DFT (PBEsol) run on L10 NiFe (space group P4/mmm), +0.5% biaxial strain in the (110) plane finished: net magnetic moment μ = 1.60 μ_B/atom [lab value: unstrained Fe0.5Ni0.5 (alloy, Fm-3m): saturation moment per atom = 1.56 μB (single crystal, 300 K, disordered, volume magnetization)]
PET-OMAD-S (machine-learned potential) run on KNaAg₂Se₂ (space group P3̄m1) finished: elastic constant C44 = 12.98 GPa, Poisson's ratio (Voigt–Reuss–Hill average) = 0.281, polycrystalline longitudinal sound velocity = 3.259 km/s, transverse elastic wave velocity in the polycrystal = 1.799 km/s, Debye temperature (elastic) = 206.9 K
r2SCAN+rVV10 with HSE06 band edges run on Fm-3m HfO2(110) on P-4m2 Ga2AsP(100) [zincblende (110)] finished: valence band step from the substrate to the film = -2.80 eV, conduction band step from the substrate to the film = 0.88 eV
PBEsol+DMFT at 600 K with a fixed double counting, paramagnetic run on Cr₃CAs (space group Cmcm), double counting: fixed, bands: pbesol, kelvin: 600 finished: calculated paramagnetic-phase band gap from dynamical mean-field theory = 0.0 eV, maximum persistent local magnetic moment along one axis in the paramagnetic state (DMFT) = 1.54 μ_B, largest equal-time local moment along one axis in DMFT = 2.41 μ_B
r2SCAN meta-GGA run on hexagonal diamond Si (space group P63/mmc), self-trapped electron (remark: no self-trapped carrier was found) finished: polaron self-trapping energy = 0.00 eV
r2SCAN meta-GGA run on Cu₃Sn(112̄0) surface (space group P6₃/mmc), 11.0 Å thick film finished: average nearest-neighbor distance = 2.517 Å, extent of the slab's atomic coordinates along the surface normal = 9.894 Å, shortest interatomic distance d_min = 2.405 Å
r2SCAN meta-GGA run on iron(III) oxyfluoride (FeOF) (space group Pnma) finished: Weiss temperature = -1390 K
r2SCAN meta-GGA run on CaTbCuSe₃ (space group Cmcm) finished: electron effective mass = 0.68 m₀